formula  symmetry  theory  remark  result
Zn2SnSiAs4  I-42m  r2SCAN + spin-orbit coupling  The undoped crystal's own electrons and holes change the coefficient by 10 μV/K or more up to 10¹⁹ per cm³ at 600 K and up to 10¹⁹ at 900 K, and the second set's often at heavier doping and lower temperature too. Those values, of which some even have their sign reversed, hang on the gap, and on giving electrons and holes the same relaxation time. r2SCAN usually makes a gap too narrow. HSE06 gives these bands a gap of 0.69 eV  conductivity-to-relaxation-time ratio (undoped, a direction, 300 K) 0.0038 ×10¹⁸ per Ω m s; conductivity-to-relaxation-time ratio (undoped, a direction, 600 K) 0.24 ×10¹⁸ per Ω m s; conductivity-to-relaxation-time ratio (undoped, a direction, 900 K) 1.3 ×10¹⁸ per Ω m s; relaxation-time-normalized electrical conductivity of the undoped crystal parallel to the c axis at room temperature 0.0023 ×10¹⁸ per Ω m s; relaxation-time-normalized electrical conductivity of the undoped crystal parallel to the c axis at 600 K 0.15 ×10¹⁸ per Ω m s; relaxation-time-normalized electrical conductivity of the undoped crystal parallel to the c axis at 900 K 0.79 ×10¹⁸ per Ω m s
Sr2Cu2S3  C2/m  HSE06 + spin-orbit coupling  -  relaxation-time-normalized electrical conductivity of the undoped crystal along its most conductive axis at 900 K 0.00011 ×10¹⁸ per Ω m s; second-largest principal value of intrinsic σ/τ at 900 K 0.00011 ×10¹⁸ per Ω m s; undoped electrical conductivity over relaxation time along the third principal axis at 900 K 5.5e-05 ×10¹⁸ per Ω m s
Cu2Ga2TeS3  C2  r2SCAN + spin-orbit coupling  The undoped crystal's own electrons and holes change the coefficient by 10 μV/K or more up to 10¹⁸ per cm³ at 900 K, and the second set's often at heavier doping and lower temperature too. Those values hang on the gap, and on giving electrons and holes the same relaxation time. r2SCAN usually makes a gap too narrow. HSE06 gives these bands a gap of 1.74 eV  relaxation-time-normalized electrical conductivity of the undoped crystal at 600 K 0.00033 ×10¹⁸ per Ω m s; relaxation-time-normalized electrical conductivity of the undoped crystal at 900 K 0.016 ×10¹⁸ per Ω m s
Sr4Sn4O11  Pm  r2SCAN + spin-orbit coupling  The undoped crystal's own electrons and holes change the coefficient by 10 μV/K or more up to 10¹⁹ per cm³ at 600 K and up to 10²⁰ at 900 K, and the second set's often at heavier doping and lower temperature too. Those values, of which some even have their sign reversed, hang on the gap, and on giving electrons and holes the same relaxation time. r2SCAN usually makes a gap too narrow. HSE06 gives these bands a gap of 0.64 eV  relaxation-time-normalized electrical conductivity of the undoped crystal at room temperature 0.0044 ×10¹⁸ per Ω m s; relaxation-time-normalized electrical conductivity of the undoped crystal at 600 K 0.23 ×10¹⁸ per Ω m s; relaxation-time-normalized electrical conductivity of the undoped crystal at 900 K 1.0 ×10¹⁸ per Ω m s